Calculated properties

Within r2SCAN+D3(BJ), NbOClBr2 in C2, monoclinic (-2.4% [100] uniaxial strain) is found to have a d_max from Nb to its first coordination shell of 1.778 Å and an average Poisson strain of 0.226 %.